{"formula": "rock-salt ZrC", "sg": "Fm-3m, #225", "xc": "PET-MAD-S 1.6 (machine-learned potential)", "conventional cell volume [Å³]": 105.4, "number of formula units Z": 4}
{"formula": "Pd4TaMg3", "sg": "P4/mmm, #123", "xc": "MACE-MPA-0 (machine-learned potential)", "conventional cell volume (Z = 1) [Å³]": 129.7}
{"formula": "Zn3Fe3Nb2Zr4", "sg": "C2/m, #12", "xc": "DFT (PBEsol)", "conventional cell volume (24 atoms) [Å³]": 384.9}
{"formula": "W3P8O29", "sg": "P-3c1, #165", "xc": "r²SCAN+rVV10", "conventional cell volume [Å³]": 1074, "number of formula units Z": 2}
{"formula": "SrB2SiO6", "sg": "R-3", "xc": "optB86b-vdW", "conventional cell volume (hexagonal axes, Z = 3) [Å³]": 307.6}
{"formula": "Al2GaInO6", "sg": "Cm, #8", "xc": "DFT (PBEsol)", "conventional cell volume [Å³]": 216.8, "number of atoms in the cell": 20, "volume per atom [Å³]": 10.84}
{"formula": "Cd2Al4S7O", "sg": "R3m", "xc": "r2SCAN meta-GGA", "conventional cell volume (hexagonal axes, 42 atoms) [Å³]": 760.4, "volume per atom [Å³]": 18.11}
{"formula": "PdRaF4", "sg": "Cmc21, #36", "xc": "r2SCAN meta-GGA", "conventional cell volume [Å³]": 406.6, "number of atoms in the cell": 24, "volume per atom [Å³]": 16.94}
{"formula": "BTe", "sg": "Fmm2, #42", "xc": "rVV10", "conventional cell volume (Z = 8) [Å³]": 345.1, "volume per atom [Å³]": 21.57}
{"formula": "RhBaSi", "sg": "P4/nmm, #129", "xc": "r2SCAN meta-GGA", "conventional cell volume [Å³]": 169.0, "number of formula units Z": 2}
{"formula": "Sn2Pb2SeS3", "sg": "Cmmm, #65", "xc": "HISS", "conventional cell volume (16 atoms) [Å³]": 415.8}
{"formula": "Zn4CaSrP4", "sg": "C2/m, #12", "xc": "r²SCAN+D3(BJ)-ATM", "conventional cell volume (20 atoms) [Å³]": 389.7}
{"formula": "Hf2SnSiO8", "sg": "I-4m2", "xc": "PBE+U", "conventional cell volume [Å³]": 295.8, "number of formula units Z": 2, "volume per atom [Å³]": 12.33}
{"formula": "Au3CuSn4", "sg": "C2/m", "xc": "DFT (PBE)", "conventional cell volume (Z = 2) [Å³]": 363.4}
{"formula": "SnSrO3", "sg": "P4/mbm, #127", "xc": "DFT (PBEsol)", "conventional cell volume [Å³]": 133.0, "number of formula units Z": 2, "volume per atom [Å³]": 13.30}
{"formula": "delta1-MoN", "xc": "r2SCAN meta-GGA", "conventional cell volume [Å³]": 20.15, "number of formula units Z": 1}
{"formula": "α-Sn2Hg3K2S8", "xc": "revPBE", "conventional cell volume [Å³]": 1963, "number of atoms in the cell": 60}
{"formula": "Co3Mn", "sg": "Cmcm, #63", "xc": "r2SCAN meta-GGA", "conventional cell volume (16 atoms) [Å³]": 184.5}
{"formula": "TiZrS4", "sg": "P-4m2, #115", "xc": "MACE-MPA-0 (machine-learned potential)", "conventional cell volume (6 atoms) [Å³]": 115.3, "volume per atom [Å³]": 19.22}
{"formula": "MgCaCs2F6", "sg": "Fm-3m, #225", "xc": "r²SCAN+D3(BJ)", "conventional cell volume (Z = 4) [Å³]": 645.2}
{"formula": "Pt4Fe5Zr", "sg": "P4/m, #83", "xc": "r2SCAN meta-GGA", "conventional cell volume [Å³]": 144.4, "number of formula units Z": 1}
{"formula": "SnSiO4", "sg": "Fmmm, #69", "xc": "SevenNet-0 (machine-learned potential)", "conventional cell volume [Å³]": 1120, "number of atoms in the cell": 48, "volume per atom [Å³]": 23.34}
{"formula": "Ni4BC", "sg": "P4/mmm, #123", "xc": "r2SCAN meta-GGA", "conventional cell volume [Å³]": 54.69, "number of atoms in the cell": 6, "volume per atom [Å³]": 9.115}
{"formula": "Mo3RhGaO8", "sg": "Cc, #9", "xc": "r²SCAN+U", "conventional cell volume [Å³]": 602.7, "number of formula units Z": 4}
{"formula": "ReKF6", "sg": "Fm-3m, #225", "xc": "r2SCAN meta-GGA", "conventional cell volume [Å³]": 737.4, "number of atoms in the cell": 32}
{"formula": "cubic ZrO", "xc": "DFT (PBEsol)", "conventional cell volume (8 atoms) [Å³]": 93.38}
{"formula": "SiC", "sg": "P3m1", "xc": "WC", "conventional cell volume (8 atoms) [Å³]": 85.46}
{"formula": "Pt3NiTa4Si4", "sg": "P-43m, #215", "xc": "PET-OMat-S (machine-learned potential)", "conventional cell volume [Å³]": 206.4, "number of formula units Z": 1, "volume per atom [Å³]": 17.20}
{"formula": "Au3Sr2As", "sg": "Fmmm, #69", "xc": "r2SCAN meta-GGA", "conventional cell volume [Å³]": 1209, "number of atoms in the cell": 48}
{"formula": "Co2Al2Cu", "sg": "R3m", "xc": "DFT (PBEsol)", "conventional cell volume (hexagonal axes, Z = 3) [Å³]": 179.4, "volume per atom [Å³]": 11.96}
{"formula": "AuCu3", "sg": "P4/nmm", "xc": "PET-MAD-S 1.6 (machine-learned potential)", "conventional cell volume [Å³]": 104.4, "number of formula units Z": 2}
{"formula": "MgY2O", "sg": "R-3m, #166", "xc": "r2SCAN meta-GGA", "conventional cell volume (hexagonal axes, Z = 3) [Å³]": 257.3}